Computed values

HSE06 run on CuAu-I ordered InGaAs2 (P-4m2), C on As's site next to Zn on Ga's site, an ordered alloy (remark: at or just beyond a band edge in HSE06) finished: (2-/-) double acceptor level above the valence band = -0.09 eV, (2-/-) double acceptor level below the conduction band = 0.71 eV
r²SCAN + SOC run on BPSi2 (I-42d), electron transport (remark: The undoped crystal's own electrons and holes change the coefficient by 10 μV/K or more up to 10¹⁸ per cm³ at 600 K and up to 10¹⁹ at 900 K, and the second set's often at heavier doping and lower temperature too. Those values hang on the gap, and on giving electrons and holes the same relaxation time. r2SCAN usually makes a gap too narrow. HSE06 gives these bands a gap of 0.93 eV) finished: S (300 K, doping 1e+18 cm⁻³) = -448 μV K⁻¹, S (300 K, doping 1e+19 cm⁻³) = -258 μV K⁻¹, S (300 K, doping 1e+20 cm⁻³) = -108 μV K⁻¹, S (300 K, doping 1e+21 cm⁻³) = -27 μV K⁻¹
LDA run on WRuCoPt (Pmmm) finished: net magnetic moment μ = 0.0 μB per atom
LDA run on carbon disulfide (CS2) (P4_2/mnm), 2 GPa finished: calculated min. direct gap = 2.134 eV
r²SCAN+rVV10 run on C4H6N8S2 (P21/c) finished: shortest C–H distance = 1.09 angstrom, first-neighbor distance r(N–N) = 1.29 angstrom, shortest C–N distance = 1.32 angstrom, shortest C–S distance = 1.75 angstrom
r²SCAN+U run on FMn2O3 (Amm2) finished: average net Bader charge per Mn atom = 1.99 e, average net Bader charge per O atom = -1.08 e, average net Bader charge per F atom = -0.75 e
r²SCAN run on ThGeO4 (I41/a) finished: calculated electronic band gap = 4.9 eV
r²SCAN+rVV10 run on CsLuCdTe3 (Cmcm) finished: elastic tensor component C11 = 54.0 GPa, elastic tensor component C12 = 13.5 GPa, elastic tensor component C13 = 10.8 GPa, elastic tensor component C22 = 28.4 GPa, elastic tensor component C23 = 9.8 GPa, elastic tensor component C33 = 67.2 GPa
r²SCAN run on AlNO2Zn2 (Cmc2_1) finished: volume = 11 A^3/atom
r²SCAN+rVV10 run on F3OSb (Immm) finished: a-axis electron effective mass = 0.39 mₑ, electron effective mass along [010] = 0.49 mₑ, effective mass of electrons along the crystallographic c axis = 0.98 mₑ
r²SCAN run on Ag2Th2N2TeSe (P4mm), (103) surface (remark: may be polar) finished: E_surf = 0.8 J/m²
r²SCAN+rVV10 run on amorphous Zr0.57Ti0.31Nb0.12O2.06 (remark: a learned potential made the glass) finished: density ρ = 4.929 g cm⁻³, modulus of elasticity = 124.586 GPa, average cation coordination = 6.149, mean bond length ⟨d⟩ = 2.065 angstrom, formation energy = -3.441 eV per atom
r²SCAN+rVV10 run on C6H3B3F9K3 (P-1), (0 1 1) facet, outermost layer F, subsurface F, a half-occupied layer of K, BF, H and F, from the bulk band edges finished: VBM depth below vacuum = 6.9 eV
r²SCAN+rVV10 run on Br6PaPb (R-3) finished: electron DOS effective mass = 4.3 mₑ, conduction band effective density of states Nc at room temperature = 2.2e+20 per cm³, spacing of the two lowest conduction bands in the spin channel of the CBM = 0.01 eV, energy separation to the opposite-spin conduction band minimum = 0.44 eV, valence band DOS mass = 25 mₑ, valence-band effective DOS at room temperature = 3.2e+21 per cm³
r²SCAN+rVV10 run on potassium lead chloride (KPb2Cl5) (P2_1/c) (remark: it relaxed far from the starting structure) finished: highest phonon frequency as q → 0 including the nonanalytic term = 231 cm⁻¹
r²SCAN with HSE06 band edges run on Bi2O7Si2 (C2/m), interstitial bismuth (remark: further charges may be stable) finished: zero-phonon line energy E_ZPL for capture of an electron by the defect with charge +3 = 1.83 eV, Franck-Condon shift dFC for capture of an electron by a center of charge +3 = 1.31 eV, mean phonon energy Eph for capture of an electron by the +3 charge state = 34 meV, classical barrier for electron capture by multiphonon emission at a center of charge +3 = 0.05 eV